Computed values

AlIn3O6 (No. 187) / SevenNet-0 (machine-learned potential) / unit cell volume: 126.6 Å³ / number of formula units Z: 1